Simulation summary

DFT-PBE run on BaCaCd2O4 (P4/mmm) finished: unit-cell volume = 133.8 Å³, number of formula units Z = 1
DFT-PBEsol run on NpP (P-6m2) finished: unit-cell volume (2 atoms) = 42.32 Å³, volume per atom = 21.16 Å³
DFT-PBE run on GeTiO3 (Pm-3m) finished: unit-cell volume (5 atoms) = 58.74 Å³
DFT-PBEsol run on La2Sn2O7 (Fd-3m) finished: unit-cell volume (88 atoms) = 1224 Å³, volume per atom = 13.90 Å³